CrO4Ti [P2/c] | r2SCAN+U | Curie temperature: 114 K | mean field temperature: 149 K | Curie Weiss temperature: 149 K | magnon bandwidth: 62 meV | spin wave stiffness: 115 meV Å² | exchange stiffness: 1.6 pJ/m
Ni2O4Rb5 [P-1] | DFT (r2SCAN) | Curie temperature: 12 K | mean field temperature: 76 K | Curie Weiss temperature: 66 K | magnon bandwidth: 44 meV | spin wave stiffness: 19 meV Å² | exchange stiffness: 0.09 pJ/m